compound; symmetry; system; functional; remark; result; measured
rhombohedral B5P3AsSb; R3m, no. 160; +3.6% shear strain between [1-100] and [0001]; PET-OMat-S (machine-learned potential); without LO-TO splitting; highest Γ-point phonon frequency 778 cm⁻¹; -
orthorhombic Ba2ScGaSe5; Cmc21, no. 36; -; r2SCAN+rVV10; -; "highest lattice vibrational frequency 292 cm⁻¹; ⟨ω_ph⟩ 134 cm⁻¹; Debye temperature from the mean phonon frequency 257 K; widest gap in the phonon density of states 0 cm⁻¹; energy of zero-point lattice vibrations 24.9 meV atom⁻¹; specific heat at constant volume at 298 K 0.275 J/g·K"; -
monoclinic Zr2NiAl; P21/m, no. 11; -; r2SCAN; -; "interband ε_2 at 0.5 eV 71; interband ε_2 at 0.75 eV 50; interband ε_2 at 1 eV 36; interband ε_2 at 1.25 eV 30; interband ε_2 at 1.5 eV 24; interband ε_2 at 2 eV 21"; -
rhombohedral NaLiSn2Br6; R3, no. 146; -; r2SCAN; -; electron band mass 0.90 mₑ; -
cubic V3Ga2N; P4132, no. 213; C incorporated on the N sublattice (C_N), 12.5% C; r2SCAN; -; DOS within ~0.4 eV of E_F 0.564 states/eV per atom; -
monoclinic ZrSn3Se8; P2/m, no. 10; on the lattice of VSn3Se8; HSE06+D3(BJ); doubtful: it relaxed to a cell whose proportions differ from the given one's by over 8%; DOS within ~0.4 eV of E_F 0.089 states/eV per atom; -
SrCuScS3; Cmcm; electrons; HSE06+SOC; -; "Seebeck coefficient at 300 K and a carrier concentration of 1e+18 cm⁻³ -451 μV K⁻¹; Seebeck coefficient at 300 K and a carrier concentration of 1e+19 cm⁻³ -257 μV K⁻¹; Seebeck coefficient at 300 K and a carrier concentration of 1e+20 cm⁻³ -96 μV K⁻¹; Seebeck coefficient at 300 K and a carrier concentration of 1e+21 cm⁻³ -27 μV K⁻¹"; -
tetragonal HfTa2Nb3; P4/mmm, no. 123; -; r2SCAN; -; "Fermi-level DOS including spin-orbit effects 1.59 per eV per atom; E_coh (SOC) 6.64 eV/atom"; -
crystalline WAlN2 on amorphous ZrO2 with 4.5 O/nm² between them; -; -; r2SCAN with HSE06 band edges; "a learned potential made the glass; doubtful"; p-type Schottky barrier height 3.881 eV; -
trigonal BaPtRhO6; P312, no. 149; -; r2SCAN+SOC; -; "platinum orbital moment m_orb for S ∥ c 0.047 μ_B; rhodium orbital moment m_orb for S ∥ c 0.071 μ_B; oxygen orbital moment m_orb for S ∥ c 0.013 μ_B; Pt orbital moment for magnetization along [1 −1 0] 0.072 μ_B; Rh orbital moment for magnetization along [1 −1 0] 0.080 μ_B; O orbital moment for magnetization along [1 −1 0] 0.015 μ_B"; -
MnRu2Sb; P4/mmm; -; LDA; -; magnetic moment 1.0 μ_B/atom; -
orthorhombic CoPd; Pmma, no. 51; -1.5% biaxial strain in the (001) plane; MEAM (force field); -; mean atomic volume 13 Å3/atom; -
Al3Sc(111) on Si-ended V3Si(111) (A15 structure); -; -; r2SCAN+rVV10; -; "work of separation 2.82 J/m2; metal–substrate work of adhesion W_a (not exceeding 2σ_metal) 2.82 J/m2; Young contact angle θ_Y 28 °; interfacial separation 1.61 angstrom"; -
hexagonal ScZrGe; P-62m, no. 189; -; r2SCAN; -; maximum local spin magnetic moment μ_spin within a sphere 0.44 μ_B; -
monoclinic Pd5S2; C2/c, no. 15; -; r2SCAN; -; "intraband plasma frequency 2.62 eV; r.m.s. Fermi speed 2.73 ×10⁵ m/s; resistivity–mean free path product (ρλ) 21.4 ×10⁻¹⁶ Ω m²; smallest principal plasma frequency 2.20 eV; ω_p,max 2.94 eV; electrical resistivity times electron mean free path (ρ·λ) for transport along the best axis 17.2 ×10⁻¹⁶ Ω m²"; -
orthorhombic Sc2OS2; Cmc21, no. 36; -; rVV10; -; calculated E_gap 1.7 eV; -
4H-SiC; P63mc, no. 186; complex formed by Si on the C site and Al incorporated on the Si sublattice (SiC–AlSi); HSE06; Al_Si–Si_C(+4) may not be converged; "(+4/+1) CTL above the VBM 0.12 eV; (+4/+1) CTL below the CBM 3.02 eV"; -
tetragonal NiIr; I41/amd, no. 141; -; r2SCAN; -; incompressibility 295 GPa; -
orthorhombic AgNO3; P21212, no. 18; -; r2SCAN shifted to the HSE06 gap; -; "n(0) 1.85; high-frequency dielectric constant 3.43; real part of the complex refractive index at 589 nm 1.92; static electronic birefringence 0.239; birefringence value (Δn) at λ = 589 nm 0.273; Abbe coefficient 17"; AgNO3 (Pbca): refractive index = 1.744 (293 K)
YAl2; Fd-3m; -; MACE-MPA-0 (a learned potential that was trained on PBE), at its own relaxed structure and not DFT's; -; mean atomic volume 20 Å3/atom; -
amorphous (Al2O3)0.591(La2O3)0.227(SrO)0.182; -; -; r2SCAN+rVV10; a learned potential made the glass; "minimum thermal conductivity at 300 K (Cahill-Pohl model) 0.98 W/(m·K); Cahill–Pohl κ_min(T → ∞) 1.1 W/(m·K); longitudinal sound velocity 5.57 km/s; shear-wave velocity V_S 2.94 km/s"; -
Tb3SiBr3; I4132; -; r2SCAN+rVV10; -; "EFG V_zz (Si) -0.08 ×10²¹ V/m²; EFG asymmetry parameter η at the Si site 0.00; EFG V_zz (Br) 6.27 ×10²¹ V/m²; EFG asymmetry parameter η at the Br site 0.07; size of the Br NMR quadrupolar coupling C_Q 46.8 MHz; highest-frequency Br NQR line 23.4 MHz"; -
tetragonal NiZnSi; P42/mmc, no. 131; -; PBEsol; -; "DOS within ~0.2 eV of E_F 0.485 states/eV per atom; Voigt–Reuss–Hill shear modulus 54.04 GPa; polycrystalline Young's modulus (Hill) 143.7 GPa; C11 251.7 GPa; C12 38.53 GPa; C13 111.9 GPa"; -
triclinic C18H20N2Se2; P-1, no. 2; -; r2SCAN+rVV10 shifted to the HSE06 gap; -; "n(0) 1.91; high-frequency dielectric constant 3.66; real part of the complex refractive index at 589 nm 2.00; static electronic birefringence 0.520; birefringence value (Δn) at λ = 589 nm 0.615; Abbe coefficient 12"; -
hexagonal Ag3Ga3Sn; P63/mmc, no. 194; -; r2SCAN; -; "spectral width of the indefinite-permittivity range 0.00 eV; average interband contribution to Im(ε) in the 800–2500 nm range 69"; -
cubic Li3Sb; Fm-3m, no. 225; -; PBEsol on HSE06 bands+SOC; -; "μ_n (directional avg., T = 300 K) 117.5 cm²/(V s); electron mobility (strain-plane average, 300 K) 117.5 cm²/(V s); electron drift mobility at 300 K, perpendicular to the strain plane 117.5 cm²/(V s); direction-averaged hole drift mobility at 300 K 96.05 cm²/(V s); average hole mobility in the strained plane at 300 K 96.05 cm²/(V s); hole mobility perpendicular to the strained plane at 300 K 96.05 cm²/(V s)"; -
tetragonal HfAu5Al4; P4/mmm, no. 123; -; r2SCAN; -; E_form -0.3 eV/atom; -
monoclinic ordered ScI0.5Br1.5; C2/m, no. 12; -; r2SCAN+rVV10; -; "layer exfoliation energy 12.8 meV/Å^2; E_exf per atom 53 meV atom⁻¹; exfoliation energy relative to a lower-energy bulk stacking 13.1 meV/Å^2"; -
monoclinic Zn3Ta2O8; C2/c, no. 15; neutral O vacancy (VO), site 8f at 0.2 0.38 0.35, O-rich; r2SCAN; -; "formation energy without structural relaxation 5.99 eV; change in net magnetisation 0.0 μ_B"; -
orthorhombic AsF3; Pna21, no. 33; -; r2SCAN+rVV10; -; "EFG V_zz (As) -27.5 ×10²¹ V/m²; EFG asymmetry parameter η at the As site 0.05; size of the As NMR quadrupolar coupling C_Q 206 MHz; highest-frequency As NQR line 103 MHz"; -
Ba5Y8Ni4O21; I4/m; -; r2SCAN+U; -; "mean Bader effective charge Q_B of Ba 1.53 e; mean Bader effective charge Q_B of Y 2.18 e; mean Bader effective charge Q_B of Ni 1.19 e; mean Bader effective charge Q_B of O -1.42 e"; -
monoclinic La2Ag2O5; C2/m, no. 12; -; r2SCAN; -; mean atomic volume 15 Å3/atom; -